Computed values

Calculations on zirconium molybdate (space group C2/c) (temperature: 300) with Boltzmann equation in r2SCAN+rVV10 yield a BTE-calculated mean phonon thermal conductivity κph at 300 K using the r²SCAN functional of 6.15 W m-1 K-1, a vdW-corrected r2SCAN phonon thermal conductivity κph in the direction of poorest heat conduction at 300 K of 2.09 W m-1 K-1, a lattice thermal conductivity anisotropy ratio κ_max/κ_min at 300 K (BTE, r2SCAN) of 4.27, a mean phonon Γ/ω (r2SCAN+vdW, 300 K) of 1.8 % and a relative coherence contribution to the lattice thermal conductivity at 300 K (BTE, r2SCAN) of 6.00 %. With Boltzmann equation in r2SCAN, we obtain for ordered Ge0.5Si0.5O2 (space group I-4) (temperature: 300) a BTE-calculated mean phonon thermal conductivity κph at 300 K using the r²SCAN functional of 11.90 W m-1 K-1, a lowest directional κL at 300 K (r2SCAN) of 8.90 W m-1 K-1, a lattice thermal conductivity anisotropy ratio κ_max/κ_min at 300 K (BTE, r2SCAN) of 1.50, an average frequency-normalised phonon linewidth at 300 K (Boltzmann transport, r2SCAN) of 1.70 % and a relative coherence contribution to the lattice thermal conductivity at 300 K (BTE, r2SCAN) of 1.76 %. Calculations on AlSi8As (space group R3m) (temperature: 300, grain: 20) with Boltzmann equation in r2SCAN+rVV10 yield a BTE-calculated mean phonon thermal conductivity κph at 300 K using the r²SCAN functional of 63.95 W m-1 K-1, a lowest principal lattice thermal conductivity at 300 K from the phonon Boltzmann equation with r2SCAN force constants of 33.12 W m-1 K-1, a lattice thermal conductivity anisotropy ratio κ_max/κ_min at 300 K (BTE, r2SCAN) of 2.40, an average frequency-normalised phonon linewidth at 300 K (Boltzmann transport, r2SCAN) of 0.33 %, a relative coherence contribution to the lattice thermal conductivity at 300 K (BTE, r2SCAN) of 0.26 % and an average κ_lat (r2SCAN+vdW, 300 K, grain size 20 nm) of 9.47 W m-1 K-1. With Boltzmann equation in r2SCAN, we obtain for AuInSiTe4 (space group I-4) (temperature: 300) a BTE-calculated mean phonon thermal conductivity κph at 300 K using the r²SCAN functional of 0.89 W m-1 K-1, a lowest principal lattice thermal conductivity at 300 K from the phonon Boltzmann equation with r2SCAN force constants of 0.72 W m-1 K-1, a lattice thermal conductivity anisotropy ratio κ_max/κ_min at 300 K (BTE, r2SCAN) of 1.35, an average frequency-normalised phonon linewidth at 300 K (Boltzmann transport, r2SCAN) of 3.89 % and a relative coherence contribution to the lattice thermal conductivity at 300 K (BTE, r2SCAN) of 7.18 %. Calculations on Cs3VTe3S (space group Pnma) (temperature: 300) with Boltzmann equation in r2SCAN+rVV10 yield a BTE-calculated mean phonon thermal conductivity κph at 300 K using the r²SCAN functional of 0.29 W m-1 K-1, a lowest principal lattice thermal conductivity at 300 K from the phonon Boltzmann equation with r2SCAN force constants of 0.28 W m-1 K-1, a lattice thermal conductivity anisotropy ratio κ_max/κ_min at 300 K (BTE, r2SCAN) of 1.04, a mean phonon Γ/ω (r2SCAN+vdW, 300 K) of 4.5 % and a relative coherence contribution to the lattice thermal conductivity at 300 K (dispersion-corrected r2SCAN) of 32 %.